[r2SCAN + SOC] monoclinic Bi3AsS3 (space group P21/m), CB electrons (remark: The undoped crystal's own electrons and holes change the coefficient by 10 μV/K or more up to 10¹⁹ per cm³ at 300 K, up to 10¹⁹ at 600 K and up to 10²⁰ at 900 K, and the second set's often at heavier doping and lower temperature too. Those values, of which some even have their sign reversed, hang on the gap, and on giving electrons and holes the same relaxation time. r2SCAN usually makes a gap too narrow. HSE06 gives these bands a gap of 0.05 eV): thermopower at 900 K for a doping level of 1e+18 cm⁻³ = 2 uV/K, thermopower at 900 K for a doping level of 1e+19 cm⁻³ = -18 uV/K, thermopower at 900 K for a doping level of 1e+20 cm⁻³ = -131 uV/K, thermopower at 900 K for a doping level of 1e+21 cm⁻³ = -73 uV/K
[r2SCAN + SOC] rhombohedral Ba2RhTeO6 (space group R-3m), valence-band holes (remark: The undoped crystal's own electrons and holes change the coefficient by 10 μV/K or more up to 10¹⁸ per cm³ at 900 K, and the second set's often at heavier doping and lower temperature too. Those values hang on the gap, and on giving electrons and holes the same relaxation time. r2SCAN usually makes a gap too narrow. HSE06 gives these bands a gap of 1.47 eV): thermopower at 900 K for a doping level of 1e+18 cm⁻³ = 421 uV/K, thermopower at 900 K for a doping level of 1e+19 cm⁻³ = 349 uV/K, thermopower at 900 K for a doping level of 1e+20 cm⁻³ = 165 uV/K
[HSE06 + SOC] trigonal YRhTeO6 (space group P-31c), valence-band holes (remark: The holes are so heavy that they may hop rather than move in bands, which the calculation assumes): thermopower at 900 K for a doping level of 1e+18 cm⁻³ = 881 uV/K, thermopower at 900 K for a doping level of 1e+19 cm⁻³ = 682 uV/K, thermopower at 900 K for a doping level of 1e+20 cm⁻³ = 484 uV/K, thermopower at 900 K for a doping level of 1e+21 cm⁻³ = 285 uV/K
[r2SCAN + SOC] monoclinic Ba3Ag2Te4 (space group C2/m), CB electrons: thermopower at 900 K for a doping level of 1e+18 cm⁻³ = -606 uV/K, thermopower at 900 K for a doping level of 1e+19 cm⁻³ = -408 uV/K, thermopower at 900 K for a doping level of 1e+20 cm⁻³ = -217 uV/K, thermopower at 900 K for a doping level of 1e+21 cm⁻³ = -76 uV/K
[r2SCAN + SOC] monoclinic Ca6Te5Se (space group C2/m), valence-band holes: thermopower at 900 K for a doping level of 1e+18 cm⁻³ = 603 uV/K, thermopower at 900 K for a doping level of 1e+19 cm⁻³ = 406 uV/K, thermopower at 900 K for a doping level of 1e+20 cm⁻³ = 216 uV/K, thermopower at 900 K for a doping level of 1e+21 cm⁻³ = 73 uV/K
[r2SCAN + SOC] orthorhombic ordered Sr0.75Ca0.25S (space group Cmmm), CB electrons: thermopower at 900 K for a doping level of 1e+18 cm⁻³ = -643 uV/K, thermopower at 900 K for a doping level of 1e+19 cm⁻³ = -445 uV/K, thermopower at 900 K for a doping level of 1e+20 cm⁻³ = -252 uV/K, thermopower at 900 K for a doping level of 1e+21 cm⁻³ = -95 uV/K
[r2SCAN + SOC] trigonal MgZn2P2 (space group P-3m1), valence-band holes (remark: The undoped crystal's own electrons and holes change the coefficient by 10 μV/K or more up to 10¹⁸ per cm³ at 900 K, and the second set's often at heavier doping and lower temperature too. Those values hang on the gap, and on giving electrons and holes the same relaxation time. r2SCAN usually makes a gap too narrow. HSE06 gives these bands a gap of 1.22 eV): thermopower at 900 K for a doping level of 1e+18 cm⁻³ = 251 uV/K, thermopower at 900 K for a doping level of 1e+19 cm⁻³ = 490 uV/K, thermopower at 900 K for a doping level of 1e+20 cm⁻³ = 302 uV/K, thermopower at 900 K for a doping level of 1e+21 cm⁻³ = 124 uV/K
[r2SCAN + SOC] tetragonal Ca2GeB2O7 (space group P-421m), CB electrons: thermopower at 900 K for a doping level of 1e+18 cm⁻³ = -577 uV/K, thermopower at 900 K for a doping level of 1e+19 cm⁻³ = -380 uV/K, thermopower at 900 K for a doping level of 1e+20 cm⁻³ = -194 uV/K, thermopower at 900 K for a doping level of 1e+21 cm⁻³ = -70 uV/K
[HSE06 + SOC] tetragonal CsSrCl3 (cesium strontium chloride) (space group P4/mbm), CB electrons: thermopower at 900 K for a doping level of 1e+18 cm⁻³ = -524 uV/K, thermopower at 900 K for a doping level of 1e+19 cm⁻³ = -327 uV/K, thermopower at 900 K for a doping level of 1e+20 cm⁻³ = -149 uV/K
[r2SCAN + SOC] orthorhombic SrAu2SnS4 (space group I222), valence-band holes (remark: The undoped crystal's own electrons and holes change the coefficient by 10 μV/K or more up to 10¹⁸ per cm³ at 900 K, and the second set's often at heavier doping and lower temperature too. Those values hang on the gap, and on giving electrons and holes the same relaxation time. r2SCAN usually makes a gap too narrow. HSE06 gives these bands a gap of 1.50 eV): thermopower at 900 K for a doping level of 1e+18 cm⁻³ = 578 uV/K, thermopower at 900 K for a doping level of 1e+19 cm⁻³ = 394 uV/K, thermopower at 900 K for a doping level of 1e+20 cm⁻³ = 203 uV/K, thermopower at 900 K for a doping level of 1e+21 cm⁻³ = 55 uV/K
[HSE06 + SOC] HgCd3Se4 (space group P-43m), holes: thermopower at 900 K for a doping level of 1e+18 cm⁻³ = 627 uV/K, thermopower at 900 K for a doping level of 1e+19 cm⁻³ = 464 uV/K, thermopower at 900 K for a doping level of 1e+20 cm⁻³ = 273 uV/K, thermopower at 900 K for a doping level of 1e+21 cm⁻³ = 126 uV/K
[r2SCAN + SOC] orthorhombic TiSn3O8 (space group Immm), CB electrons: thermopower at 900 K for a doping level of 1e+18 cm⁻³ = -731 uV/K, thermopower at 900 K for a doping level of 1e+19 cm⁻³ = -532 uV/K, thermopower at 900 K for a doping level of 1e+20 cm⁻³ = -336 uV/K, thermopower at 900 K for a doping level of 1e+21 cm⁻³ = -153 uV/K
[r2SCAN + SOC] orthorhombic Cs2ZrO3 (caesium zirconate) (space group Cmcm), valence-band holes: thermopower at 900 K for a doping level of 1e+18 cm⁻³ = 870 uV/K, thermopower at 900 K for a doping level of 1e+19 cm⁻³ = 672 uV/K, thermopower at 900 K for a doping level of 1e+20 cm⁻³ = 473 uV/K, thermopower at 900 K for a doping level of 1e+21 cm⁻³ = 275 uV/K
[r2SCAN + SOC] chalcopyrite silver aluminium telluride, valence-band holes: thermopower at 900 K for a doping level of 1e+18 cm⁻³ = 643 uV/K, thermopower at 900 K for a doping level of 1e+19 cm⁻³ = 446 uV/K, thermopower at 900 K for a doping level of 1e+20 cm⁻³ = 261 uV/K, thermopower at 900 K for a doping level of 1e+21 cm⁻³ = 109 uV/K
[r2SCAN + SOC] hexagonal-diamond Ge (space group P63/mmc), holes (remark: The undoped crystal's own electrons and holes change the coefficient by 10 μV/K or more up to 10¹⁹ per cm³ at 300 K, up to 10¹⁹ at 600 K and up to 10²⁰ at 900 K, and the second set's often at heavier doping and lower temperature too. Those values, of which some even have their sign reversed, hang on the gap, and on giving electrons and holes the same relaxation time. r2SCAN can close a real gap. HSE06 gives these bands a gap of 0.29 eV): thermopower at 900 K for a doping level of 1e+18 cm⁻³ = -136 uV/K, thermopower at 900 K for a doping level of 1e+19 cm⁻³ = -87 uV/K, thermopower at 900 K for a doping level of 1e+20 cm⁻³ = 136 uV/K
[HSE06 + SOC] tetragonal Sr2GaSbO6 (space group I4/m), valence-band holes: thermopower at 900 K for a doping level of 1e+18 cm⁻³ = 823 uV/K, thermopower at 900 K for a doping level of 1e+19 cm⁻³ = 625 uV/K, thermopower at 900 K for a doping level of 1e+20 cm⁻³ = 426 uV/K, thermopower at 900 K for a doping level of 1e+21 cm⁻³ = 229 uV/K